VReS₃Te (No. 156) by HSE06+D3(BJ) => cell volume V (Z = 1) 100.8 Å³, volume per atom 16.79 Å³